DFT results

crystal & space group & system & functional & remark & result \\
\hline
Zn2InSbO6 & R3 & - & DFT-r2SCAN & - & gap slope with pressure 34.7 meV/GPa; calculated gap slope with log volume -6.33 eV; calculated least direct gap slope with log volume -6.37 eV; hydrostatic bulk modulus 182 GPa \\
Hf6TiMnPd4 & I4mm & - & SOGGA & not the ground state; doubtful: it includes the strain energy of another functional's geometry & energy of mixing from Hf3TiPd2 and Hf3MnPd2 in the P4mm structure 32.75 meV/atom \\
ScLa₃Sb₄ & P2/c & - & r2SCAN+rVV10 & - & field gradient Vzz (Sc) 0.03 ×10²¹ V/m² \\
Co2ZnGa & I4/mmm & - & DFT-r2SCAN & - & electrons per atom (filled shells, Ga 4p) 2.9; band centre from the Fermi level (filled shells, Ga 4p) -3.94 eV \\
Hf3ZrCu2 & P4mm & - & DFT-r2SCAN & metallic, and in good metals electrons carry most of the heat & bulk over shear modulus 2.18; longitudinal sound speed 4.23 km/s; transverse sound speed 2.26 km/s; mean sound speed 2.52 km/s; Debye temperature 283 K; minimum lattice thermal conductivity 0.69 W/(m K) \\
Co₃Ge & Pm3̄m & - & OFR2 & - & density of states within about 0.2 eV of the Fermi level 1.398 states/eV per atom; mean Fermi velocity 1.590 10⁵ m/s; spin polarisation near the Fermi level -76.63 %; largest spin moment on one atom 1.081 μB \\
Mg2Rh2As & P4/mbm & - & DFT-r2SCAN & - & wavelength (dip in reflectance) 510 nm; reflectance (dip in reflectance) 44 % \\
Y₄Si₂O₇S₃ & I4₁/amd & Sm substituting for Y, 16h position, fractional coordinates 0, 0.01, 0.34, optimal growth conditions for forming this defect & r2SCAN with HSE06 band edges & - & formation energy with Fermi level in mid gap 0.03 eV \\
LaSc2Ag2 & P4/mbm & - & DFT-r2SCAN & - & elastic constant (C11) 89.1 GPa; elastic constant (C12) 62.3 GPa; elastic constant (C13) 41.4 GPa; elastic constant (C33) 117 GPa; elastic constant (C44) 33.4 GPa; elastic constant (C66) 16.0 GPa \\
Cu₂Y₂Sr₂O₇ & Ima2 & - & r2SCAN+U & - & calculated band gap 1.29 eV \\
Al₂Ca₃O₆ & I4/mmm & - & DFT (LDA) & - & calculated band gap 2.50 eV \\
TbLa₂Cs₃Se₆ & C2/m & - & r2SCAN+rVV10 & - & mean Bader basin volume (Cs) 38.5 Å³; mean Bader basin volume (La) 22.4 Å³; mean Bader basin volume (Tb) 17.5 Å³; mean Bader basin volume (Se) 39.4 Å³ \\
GaZnAuSc & F4̄3m & 197Au Mössbauer spectroscopy & DFT-r2SCAN & - & quadrupole splitting (Au) 0.00 mm/s \\
Ta3W3Mo2 & Immm & - & DFT-r2SCAN & - & field gradient Vzz (Mo) 1.44 ×10²¹ V/m²; field gradient's asymmetry (Mo) 0.79; quadrupole coupling size (Mo) 0.764 MHz; highest NQR line (Mo) 0.209 MHz \\
AlGa₂NP₂ & Imm2 & ε_biax = -2% in the (001) plane & revPBE0 & - & calculated band gap 1.70 eV \\
Ni₄La₃Si₄ & Immm & - & DFT-r2SCAN & - & volume 18.5 Å³ per atom \\
Cu3Si2 & R-3m & +3.38% shear strain between [0001] and [1-100] & optB88-vdW & - & density of states within about 0.2 eV of the Fermi level 0.271 states/eV per atom \\
La₄SbTeSe₂ & Imma & - & r2SCAN+rVV10 & - & permittivity at 633 nm (ε1) 4.1; permittivity at 633 nm (ε2) 3.5 \\
Ruddlesden-Popper Ba2SnO4 & I4/mmm & +1% uniaxial strain along [001], other dimensions held & DD-RSH-CAM & - & calculated smallest direct gap 5.842 eV \\
NiPd₄ & I4/mmm & - & MEAM (force field) & - & lowest optical phonon at the zone centre (negative if imaginary) 83.42 cm⁻¹ \\
ordered Hg₀.₂₅Cd₀.₇₅O & Pmn2₁ & - & DFT-HSE06 & - & calculated least direct gap 0.60 eV; calculated band gap with spin-orbit coupling 0.55 eV; calculated least direct gap with spin-orbit coupling 0.55 eV \\
InP/In0.5625Ga0.4375As0.8125P0.1875 on InP(001) & - & - & HSE06 with spin–orbit coupling & - & electron barrier from the first layer into the second -0.231 eV; hole barrier from the first layer into the second -0.388 eV; calculated first layer's gap 1.384 eV; calculated second layer's gap 0.766 eV \\
PbLiI₃ & P2₁/m & - & r2SCAN+rVV10 shifted to the HSE06 gap & - & onset of direct absorption at 1 per μm 3.46 eV; calculated onset above band gap 0.11 eV; onset of direct absorption at 10 per μm 3.92 eV; direct absorption at 589 nm 0.00 per μm; efficiency of an ideal solar cell 0.5 μm thick by direct absorption 1.3 % \\
CrZnRbCl₆ & P312 & - & r2SCAN with spin–orbit coupling & - & magnetic anisotropy constant -0.0067 MJ/m³; magnetic anisotropy energy -0.010 meV per magnetic atom; spin magnetisation 0.14 T \\
Ga₅Gd₃O₁₂ garnet & - & - & PBE+D3 & - & spin moment of Gd 6.83 μB \\
MoScO₄Cl & P4/nmm & - & r2SCAN with spin–orbit coupling & - & valence spin splitting 0.00 meV; valence spin splitting coefficient α 0.00 eV Å; conduction spin splitting 0.00 meV; conduction spin splitting coefficient α 0.00 eV Å \\
PdCaBaO₄ & P2/m & - & DFT-PBEsol & doubtful & mean electronic relative permittivity 5.029; long-wavelength refractive index (mean over directions) 2.243 \\
melilite-type MgBa₂Ge₂O₇ & - & - & DFT-HSE06 & - & calculated band gap 5.52 eV \\
Al₃RuLa₃Si₂ & P6̄2m & - & DFT-r2SCAN & - & mean Bader basin volume (La) 22.2 Å³; mean Bader basin volume (Ru) 29.9 Å³; mean Bader basin volume (Al) 14.7 Å³; mean Bader basin volume (Si) 29.1 Å³ \\
NbTiZrN₃ & P3m1 & - & optB88-vdW & doubtful: it includes the strain energy of another functional's geometry & formation energy -1.67 eV per atom \\
V₂NbTaO₆ & R3 & - & r2SCAN+U and HSE06 & signs depend on the cell's orientation & piezoelectric strain coefficient (d11) 1.2 pC/N; piezoelectric strain coefficient (d14) 2.6 pC/N; piezoelectric strain coefficient (d15) 5.5 pC/N; piezoelectric strain coefficient (d22) 0.0 pC/N; piezoelectric strain coefficient (d31) 0.5 pC/N; piezoelectric strain coefficient (d33) 0.3 pC/N \\
K3VO3Se & P21/m & - & DFT-r2SCAN & - & volume 22.0 Å³ per atom \\